[r2SCAN] O2SbY2 [I4/mmm, No. 139]: L* = 67, a* = 30, yellowness (b*) = 41, CIELAB chroma = 51
[r2SCAN] Y3Ir3In2Sn [Amm2]: L* = 72, a* = 1, yellowness (b*) = -8, CIELAB chroma = 8
[r2SCAN] Cu2In2PdPtZr2 [P-4m2, No. 115]: L* = 71, a* = 4, yellowness (b*) = 1, CIELAB chroma = 4
[r2SCAN] CNOTi6 [P4_2nm, No. 102]: L* = 76, a* = 0.00, yellowness (b*) = 1, CIELAB chroma = 1
[r2SCAN] CrP [P6_3/mmc, No. 194]: L* = 71, a* = -1, yellowness (b*) = 3, CIELAB chroma = 3
[r2SCAN] AlCuLaNi [R3m, No. 160]: L* = 79, a* = 4, yellowness (b*) = 5, CIELAB chroma = 6
[r2SCAN] Au3Cu3Ga [P6_3/m, No. 176]: L* = 87, a* = 3, yellowness (b*) = 12, CIELAB chroma = 13
[r2SCAN] AuMgZr [P6_3/mmc, No. 194]: L* = 77, a* = 4, yellowness (b*) = 0.00, CIELAB chroma = 4
[r2SCAN+rVV10] Hg3S2SeTl6 [C2/m, No. 12]: L* = 72, a* = 1, yellowness (b*) = -9, CIELAB chroma = 9
[r2SCAN] Pd4Pt3Zn2 [C2/m]: L* = 86, a* = 0.00, yellowness (b*) = 5, CIELAB chroma = 5
[r2SCAN] IrTaTiV [F-43m, No. 216]: L* = 82, a* = -1, yellowness (b*) = 1, CIELAB chroma = 1
[r2SCAN] Ag5Sr6Zn [Cmmm, No. 65]: L* = 70, a* = 1, yellowness (b*) = -10, CIELAB chroma = 10
[r2SCAN] CuGa3Sc4 [R-3m, No. 166]: L* = 78, a* = 1, yellowness (b*) = 3, CIELAB chroma = 3
[r2SCAN] AlTaZn [Amm2, No. 38]: L* = 78, a* = 0.00, yellowness (b*) = 2, CIELAB chroma = 2
[r2SCAN] HfLa2N4Y [P2/m, No. 10]: L* = 53, a* = -4, yellowness (b*) = -5, CIELAB chroma = 7
[r2SCAN] AlCu4Ti [Cmmm, No. 65]: L* = 77, a* = 1, yellowness (b*) = 1, CIELAB chroma = 1